Simulation summary

tetragonal RbK₂Ta(O₂)₄ in I-42m by r2SCAN+rVV10 -> volume of the conventional unit cell (Z = 2) 367.0 Å³, volume per atom 15.29 Å³
Ca6N2BiSb in Fm-3m by r2SCAN -> volume of the conventional unit cell (Z = 4) 927.5 Å³
LiZnVO4 in Pna21 by r2SCAN -> volume of the conventional unit cell 360.9 Å³, number of formula units Z 4
tetragonal Pt₅SiAs in P4/mmm by LDA -> volume of the conventional unit cell 106.9 Å³, number of atoms in the cell 7
Zr3Pt4Sb4 in Pc by r2SCAN -> volume of the conventional unit cell (Z = 2) 509.7 Å³
orthorhombic CrW₃Si₈ in C222 by SevenNet-l3i5 (machine-learned potential) -> volume of the conventional unit cell (Z = 2) 323.2 Å³
Ti3MnCo4 in R-3m by r2SCAN -> volume of the conventional unit cell (hexagonal axes, Z = 3) 310.6 Å³
Nd2Cu(SO4)2(TeO3)2 in P-1 by r2SCAN+U -> volume of the conventional unit cell 297.2 Å³, number of atoms in the cell 21
rhombohedral Sc₂Ti₃Ir in R-3m by SCAN+rVV10 -> volume of the conventional unit cell (hexagonal axes, Z = 3) 331.5 Å³, volume per atom 18.42 Å³
tetragonal Mn₂Fe₃Pd₂Ni₃ in P4/mmm by PET-OMat-S (machine-learned potential) -> volume of the conventional unit cell 126.9 Å³, number of formula units Z 1
orthorhombic HfTi₂O₆ in Pbcn by HSE06 -> volume of the conventional unit cell 374.8 Å³, number of formula units Z 4
monoclinic Ta₂W₃MoC₆ in Cm by PET-OMat-S (machine-learned potential) -> volume of the conventional unit cell (24 atoms) 260.3 Å³
rhombohedral Al₇As₃Sb₄ in R3m by PBEsol -> volume of the conventional unit cell (hexagonal axes, 42 atoms) 1114 Å³, volume per atom 26.52 Å³
monoclinic Mg₄In₄Al in Cm by PBEsol -> volume of the conventional unit cell (Z = 2) 397.4 Å³
orthorhombic Cd₅SSe₂Te₂ in Imm2 by PBEsol -> volume of the conventional unit cell 475.6 Å³, number of formula units Z 2
InB2P2Sb in P3m1 by PBEsol -> volume of the conventional unit cell 107.5 Å³, number of formula units Z 1
trigonal Gd₂O₂Se in P-3m1 by SevenNet-l3i5+D3(BJ) (machine-learned potential) -> volume of the conventional unit cell 88.90 Å³, number of atoms in the cell 5, volume per atom 17.78 Å³
Na3LuCl6 in R3 by PBEsol -> volume of the conventional unit cell (hexagonal axes) 759.7 Å³, number of formula units Z 3
monoclinic GeW₂S₆ in P2₁/c by r2SCAN+rVV10 -> volume of the conventional unit cell (Z = 4) 792.0 Å³
tetragonal LaCuAlSi₂ in I-4m2 by PBEsol -> volume of the conventional unit cell (Z = 2) 176.7 Å³
tetragonal ordered MoGe₀.₄Si₀.₆ in P4/mmm by PET-OMAD-S (machine-learned potential) -> volume of the conventional unit cell 141.0 Å³, number of atoms in the cell 10
CsCaScF6 in P-6 by r2SCAN -> volume of the conventional unit cell 124.4 Å³, number of formula units Z 1
La5YAu4Hg2 in I4mm by PBEsol -> volume of the conventional unit cell 622.9 Å³, number of atoms in the cell 24
tetragonal Sr₂MgAg₄Ga₃ in P-4m2 by PBEsol -> volume of the conventional unit cell (Z = 1) 218.3 Å³
orthorhombic MgNi₂Bi in Amm2 by r2SCAN+rVV10 -> volume of the conventional unit cell (Z = 6) 413.3 Å³, volume per atom 17.22 Å³
trigonal Te by SCAN -> volume of the conventional unit cell (3 atoms) 101.1 Å³
hexagonal MnNiGe in P6₃/mmc by r2SCAN (remark: doubtful) -> volume of the conventional unit cell 78.57 Å³, number of atoms in the cell 6
NaMgSb in F-43m by WC -> volume of the conventional unit cell 333.8 Å³, number of atoms in the cell 12
orthorhombic KRbF₄ in Cmmm by vdW-DF3-opt2 -> volume of the conventional unit cell 209.1 Å³, number of formula units Z 2
rhombohedral Pb₄CrSb₃O₁₃ in R3m by r2SCAN+U -> volume of the conventional unit cell (hexagonal axes, Z = 3) 864.4 Å³
tetragonal SrPd₂As₂ in I4/mmm by MACE-MPA-0 (machine-learned potential) -> volume of the conventional unit cell 203.4 Å³, number of formula units Z 2
orthorhombic TaNbMoP₃ in Amm2 by r2SCAN -> volume of the conventional unit cell (Z = 4) 369.2 Å³